Calculated properties

1. Pd₄SbTe in Cmc2₁, No. 36: r²SCAN interband ε2 (3 eV) 8.8, interband ε2 (5 eV) 6.2
2. RbFeSiO4 in P31c: r²SCAN+U shear modulus 27 GPa, Young's modulus 69 GPa
3. film of P2/c YTaO₄(001) on P2₁ HfZrO₄(102̄) [ferroelectric hafnia (210)]: r²SCAN+rVV10 with HSE06 band edges valence offset (film less substrate) -0.466 eV, conduction offset (film less substrate) -0.553 eV
4. Mg₂GaPN₄ in Pmn2₁, No. 31: r²SCAN+D3(BJ)-ATM volume 10.9 Å³/atom
5. NiAu2Zn in P4/mmm: PBEsol lowest optical phonon at the zone centre (negative if imaginary) 70.32 cm⁻¹
6. Ti3Ni7P4 in C2/m: r²SCAN electrons per atom (filled shells, Ti 3d) 3.0, band centre from the Fermi level (filled shells, Ti 3d) -2.56 eV, electrons per atom (filled shells, Ni 3d) 8.8, band centre from the Fermi level (filled shells, Ni 3d) -2.62 eV, electrons per atom (filled shells, P 3p) 3.9, band centre from the Fermi level (filled shells, P 3p) -5.54 eV
7. Bi₄CoFe₃O₁₂ in P1, No. 1: r²SCAN+U electrons per atom (filled shells, Bi 6s) 1.7, band centre from the valence band top (filled shells, Bi 6s) -8.38 eV, electrons per atom (filled shells, Bi 6p) 1.4, band centre from the valence band top (filled shells, Bi 6p) -3.47 eV, electrons per atom (filled shells, Co 3d) 6.9, band centre from the valence band top (filled shells, Co 3d) -4.16 eV
8. Ca3Ge in P21/m: r²SCAN field gradient's asymmetry (Ge) 0.66
9. LaZrS₃ in Cmcm, No. 63: r²SCAN energy of formation -2.18 eV/atom
10. GaAlTe2 in P-6m2, holes: r²SCAN with spin–orbit coupling (remark: The undoped crystal's own electrons and holes change the coefficient by 10 μV/K or more up to 10¹⁸ per cm³ at 900 K, and the second set's often at heavier doping and lower temperature too. Those values hang on the gap, and on giving electrons and holes the same relaxation time. r2SCAN usually makes a gap too narrow. HSE06 gives these bands a gap of 1.10 eV) Seebeck coefficient at 300 K (doping 1e+18 per cm³) 385 μV/K, Seebeck coefficient at 300 K (doping 1e+19 per cm³) 198 μV/K, Seebeck coefficient at 300 K (doping 1e+20 per cm³) 65 μV/K
11. Fe₂Pd₃Au in P4/mmm, No. 123, (0 0 1) surface, Pd termination above Fe: r²SCAN work function 4.65 eV
12. ScPt₆Zn in P4/mmm, No. 123, Ga_Zn center, substituted fraction x = 1/4: HSE06 density of states within about 0.4 eV of the Fermi level 0.523 states/eV per atom
13. zincblende Si₀.₅Ge₀.₅ in F4̄3m, No. 216, B_Si-Oᵢ, long-range-ordered alloy: HSE06 (remark: B_Si(-1) can rearrange into a lower defect) binding energy (positive if they attract) (Fermi level at the valence band's top) 0.22 eV, binding energy (positive if they attract) (Fermi level at mid-gap) 0.22 eV, binding energy (positive if they attract) (Fermi level at the conduction band's bottom) 0.22 eV, binding energy (positive if they attract) (between neutral defects) 0.22 eV
14. La2N2Se in C2/c: r²SCAN rms displacement along one axis at 298 K (La) 0.078 Å, rms displacement along one axis at 298 K (N) 0.088 Å, rms displacement along one axis at 298 K (Se) 0.083 Å
15. AgCuIn₂Te₄ in I4̄2m, No. 121, electron carriers: HSE06 with spin–orbit coupling Seebeck coefficient at 900 K (doping 1e+18 per cm³) -324 μV/K, Seebeck coefficient at 900 K (doping 1e+19 per cm³) -258 μV/K, Seebeck coefficient at 900 K (doping 1e+20 per cm³) -135 μV/K
16. LuIrSi in Pnma, No. 62: r²SCAN (remark: metallic, and in good metals electrons carry most of the heat) bulk over shear modulus 1.82, longitudinal sound speed 4.76 km/s, transverse sound speed 2.68 km/s, mean sound speed 2.98 km/s, Debye temperature 345 K, minimum lattice thermal conductivity 0.85 W/(m K)